First-principles data

We ran MACE-MPA-0 (machine-learned potential) on SrPtIn6 (space group P4/mmm) and found that its unit cell volume is 215.5 Å³, its number of atoms in the cell is 8 and its volume per atom is 26.94 Å³.
We ran AM05 on stannic oxide (space group P42/nmc) and found that its cell volume (Z = 2) is 69.69 Å³.
When LiIrTe (space group P63/mmc) is calculated with r2SCAN+rVV10, the unit cell volume is 96.60 Å³, the number of atoms in the cell is 6 and the volume per atom is 16.10 Å³.
When Ta2W2Nb (space group C2/m) is calculated with HSE06 hybrid DFT, the cell volume (10 atoms) is 169.7 Å³ and the volume per atom is 16.97 Å³.
When tungsten is calculated with OFR2, the unit cell volume is 31.55 Å³ and the number of atoms in the cell is 2.
When C6H14Cl4CoP2 (space group P21/c) is calculated with rVV10, the unit cell volume is 1230 Å³ and the number of formula units Z is 4.
When Ca2Sn3 (space group Immm) is calculated with HISS, the cell volume V (10 atoms) is 296.7 Å³ and the volume per atom is 29.67 Å³.
We ran r2SCAN+rVV10 on Na3Te2Br (space group R-3c) and found that its unit cell volume (hexagonal axes) is 1103 Å³, its number of atoms in the cell is 36 and its volume per atom is 30.64 Å³.